Zn<sub>2</sub>TiSc (P4/mmm, no. 123) / r²SCAN / real relative permittivity (n² − k²) at 633 nm: 5.6 / imaginary part of the dielectric constant at a wavelength of 633 nm: 20
Mg2V2O7 (P-1) / HSE / calculated direct gap E<sub>g</sub>,dir: 4.601 eV / harmonic average of the effective mass of holes over crystal directions: 3.009 mₑ
PdSc (Pm-3m, no. 221), (1 1 0) face / r²SCAN / surface energy σ: 1.28 J/m2
LiNbO3-type TiMgO<sub>3</sub>, (11-20) face, terminated by O over O and O, from the bulk band edges / HSE / surface electron affinity: 3.28 eV
Al2PAs (P3m1), +3% uniaxial strain along [0001] / HSE / calculated E<sub>gap</sub>: 2.25 eV
ZnCoBa<sub>2</sub>O<sub>2</sub>Se<sub>2</sub> (P3m1, no. 156) / r²SCAN (remark: not the ground state) / formation energy per atom: -1.85 eV/atom
AlW<sub>2</sub>ZrC<sub>2</sub> (P6<sub>3</sub>/mmc, no. 194) / GGA-PBEsol / resistivity ρ at 300 K: 66.0 μΩ·cm
Ba<sub>2</sub>Sc<sub>2</sub>B<sub>4</sub>O<sub>11</sub> (C2/c, no. 15), conduction-band electrons / HSE06 with spin–orbit coupling / thermopower S with 1e+18 carriers/cm³ at 300 K: -624 μV K⁻¹ / thermopower S with 1e+19 carriers/cm³ at 300 K: -427 μV K⁻¹ / thermopower S with 1e+20 carriers/cm³ at 300 K: -233 μV K⁻¹ / thermopower S with 1e+21 carriers/cm³ at 300 K: -48 μV K⁻¹
Rh<sub>2</sub>Fe<sub>3</sub> (R-3m, no. 166) / r²SCAN / calculated E<sub>gap</sub>: 0.00 eV
Li<sub>2</sub>S(110)/Bi<sub>2</sub>TeO<sub>5</sub>(100) heterojunction / r²SCAN+rVV10 with HSE06 band edges / VBO (Li<sub>2</sub>S − Bi<sub>2</sub>TeO<sub>5</sub>): 0.739 eV / CBO (Li<sub>2</sub>S − Bi<sub>2</sub>TeO<sub>5</sub>): 1.98 eV
Zn<sub>3</sub>Y (Pnma, no. 62), (0 0 1) face / RPBE / E<sub>ads</sub> of OH (RPBE): -1.50 eV / DFT-RPBE adsorption energy E<sub>ads</sub> of Cl: -2.27 eV / ΔE(*Cl) − ΔE(*OH) (GGA-RPBE): -0.774 eV
Mo<sub>4</sub>Sm<sub>2</sub>O<sub>15</sub> (P-1, no. 2) / r²SCAN shifted to the HSE06 gap / 589 nm refractive index along an indicatrix axis inclined at 58° to b: 2.06 / index of refraction at 589 nm for light polarized 25° from the c-axis: 2.10 / principal refractive index at 589 nm (26° from a): 2.12